rMS-RPBEl run on tetragonal Ru2NiGeSi2 [P4/mmm] finished: formation enthalpy = -0.44 eV atom⁻¹
r²SCAN+D4 run on monoclinic Bi2Ge3Se6 [Cm] finished: formation enthalpy = -0.29 eV atom⁻¹
r²SCAN+SOC run on rhombohedral W5Al2CN2 [R-3m] (remark: doubtful: it includes the strain energy of another functional's geometry) finished: formation enthalpy = 0.04 eV atom⁻¹
r²SCAN run on cubic Sr2MgPtO6 [Fm-3m] finished: formation enthalpy = -2.10 eV atom⁻¹
r²SCAN+rVV10 run on monoclinic C12H15Cl2O4P [P21] finished: formation enthalpy = -0.38 eV atom⁻¹
r²SCAN+rVV10 run on orthorhombic RbMgIn2Cl5 [Immm] finished: formation enthalpy = -1.67 eV atom⁻¹
r²SCAN run on Na2Ni2NpS4 [C2/m] finished: formation enthalpy = -1.21 eV atom⁻¹
r²SCAN run on orthorhombic Sc2Nb5Ga3Al20 [Cmmm] finished: formation enthalpy = -0.40 eV atom⁻¹
r²SCAN run on hexagonal Mn2CoPo3 [P63/mcm] finished: formation enthalpy = -0.07 eV atom⁻¹
GGA-PBEsol run on VPdIr4 [C2/m] finished: formation enthalpy = -0.16 eV atom⁻¹
HSE run on BaSr2As2 [P-3m1] finished: formation enthalpy = -1.27 eV atom⁻¹
r²SCAN+rVV10 run on monoclinic Na2CdUTe4 [P2/m] finished: formation enthalpy = -0.92 eV atom⁻¹